Task: estimate the PET-MAD-S 1.6 (machine-learned potential) result for Cd3N2 (space group C2/m, monoclinic).
Answer: unit cell volume 452.9 Å³, number of formula units Z 6 and volume per atom 15.10 Å³

Q: What does rVV10 give for Hg3Sb2I2 (space group P-1, triclinic) (remark: doubtful: it relaxed to a cell whose proportions differ from the given one's by over 8%)?
A: The unit cell volume is 260.9 Å³ and the number of atoms in the cell is 7.

Q: What does rSCAN give for Ga2SeS (space group Pmn21)?
A: The unit cell volume is 196.8 Å³ and the number of atoms in the cell is 8.

Task: estimate the r2SCAN+SOC result for Cs3F2I (space group P-3m1, trigonal).
Answer: unit cell volume 210.6 Å³ and number of formula units Z 1

Task: estimate the DFT (LDA) result for Bi2Se2Te (space group Pm, monoclinic).
Answer: unit cell volume (10 atoms) 291.6 Å³ and volume per atom 29.16 Å³

Task: estimate the DFT (LDA) result for InGeS3 (space group P-31m, trigonal).
Answer: unit cell volume 212.5 Å³ and number of formula units Z 2

Task: estimate the r2SCAN+D3(BJ) result for 1T-PtS2 (space group P-3m1).
Answer: unit cell volume (3 atoms) 55.49 Å³

Task: estimate the DFT-PBE result for Ag2CaO2 (space group C2/c).
Answer: unit cell volume 376.9 Å³ and number of atoms in the cell 20

Task: estimate the PET-OMat-S (machine-learned potential) result for MgC2 (space group C2/m, monoclinic).
Answer: unit cell volume 147.0 Å³ and number of formula units Z 4

Q: What does DFT-r2SCAN give for antiperovskite AlLa3C?
A: The unit cell volume (5 atoms) is 142.2 Å³ and the volume per atom is 28.44 Å³.

Task: estimate the SevenNet-l3i5 (machine-learned potential) result for monoclinic AlGaO3 (space group C2/m, monoclinic).
Answer: unit cell volume 203.6 Å³ and number of formula units Z 4

Task: estimate the SevenNet-0 (machine-learned potential) result for AlInN2 (space group P3m1, trigonal).
Answer: unit cell volume 105.9 Å³ and number of formula units Z 2

Q: What does DFT-r2SCAN give for Zn6ZrMg5 (space group Cmmm, orthorhombic)?
A: The unit cell volume is 419.0 Å³ and the number of atoms in the cell is 24.

Task: estimate the DFT-r2SCAN result for AlLa2Mg (space group Fm-3m, cubic).
Answer: unit cell volume (16 atoms) 468.1 Å³ and volume per atom 29.26 Å³

Task: estimate the DFT-PBEsol result for MnTiBa2Se6 (space group P-3m1, trigonal).
Answer: unit cell volume (Z = 1) 241.9 Å³

Q: What does PET-OMAD-S (machine-learned potential) give for Pt5Si (space group P-1, triclinic)?
A: The unit cell volume (Z = 1) is 88.36 Å³ and the volume per atom is 14.73 Å³.

Q: What does DFT-r2SCAN give for InNaTe2 (space group I4/mcm, tetragonal)?
A: The unit cell volume is 508.2 Å³, the number of atoms in the cell is 16 and the volume per atom is 31.76 Å³.

Q: What does r2SCAN+D3(BJ) give for FrInS2 (space group C2/c)?
A: The unit cell volume is 560.0 Å³ and the number of formula units Z is 4.

Task: estimate the DFT-PBEsol result for CuTlI3 (space group P63/mmc, hexagonal).
Answer: unit cell volume 315.5 Å³ and number of formula units Z 2

Task: estimate the vdW-DF2 result for As3P (space group P-1).
Answer: unit cell volume 214.2 Å³ and number of formula units Z 2

Task: estimate the DFT-PBEsol result for ordered Sn0.4Si0.2Ge0.4 (space group C2/m, monoclinic).
Answer: unit cell volume 217.0 Å³, number of atoms in the cell 10 and volume per atom 21.70 Å³

Q: What does DFT-r2SCAN give for NiMgCa4Si2 (space group I4/mcm, tetragonal)?
A: The unit cell volume is 734.1 Å³, the number of formula units Z is 4 and the volume per atom is 22.94 Å³.

Task: estimate the r2SCAN+D3(BJ)-ATM result for AuPtCa2 (space group Amm2, orthorhombic).
Answer: unit cell volume (Z = 2) 188.0 Å³ and volume per atom 23.50 Å³

Q: What does DFT-r2SCAN give for TmAc2ScS6 (space group P21/c)?
A: The unit cell volume is 497.0 Å³ and the number of atoms in the cell is 20.

Q: What does DFT-r2SCAN give for Al2Y (space group Cmmm, orthorhombic)?
A: The unit cell volume is 250.0 Å³ and the number of formula units Z is 4.

Task: estimate the r2SCAN+D3(BJ) result for InYBr6 (space group C2, monoclinic).
Answer: unit cell volume 528.1 Å³ and number of atoms in the cell 16

Q: What does r2SCAN+D3(BJ)-ATM give for Cd3Zn2Te5 (space group Cm)?
A: The unit cell volume is 639.1 Å³ and the number of formula units Z is 2.

Q: What does DFT-PBEsol give for Sn3HfSe8 (space group Pm-3m, cubic)?
A: The unit cell volume (12 atoms) is 298.9 Å³.

Task: estimate the DFT-r2SCAN result for HfSc3N4 (space group P63/mmc, hexagonal).
Answer: unit cell volume 182.6 Å³, number of atoms in the cell 16 and volume per atom 11.41 Å³

Task: estimate the DFT-r2SCAN result for CuAl2-type Mn2B.
Answer: unit cell volume 109.9 Å³ and number of atoms in the cell 12

Q: What does AM05 give for Hf3CN2 (space group C2/m, monoclinic)?
A: The unit cell volume (Z = 4) is 280.2 Å³ and the volume per atom is 11.68 Å³.

Q: What does DFT-r2SCAN give for rock-salt PuSb?
A: The unit cell volume (Z = 4) is 250.2 Å³.